Calculated properties

formula & method & result \\
\hline
B1 NaBr & r2SCAN & cell volume V 209.3 Å³; number of atoms in the cell 8 \\
D022-MgAl3 & MS-B86bl & cell volume V (Z = 2) 143.0 Å³ \\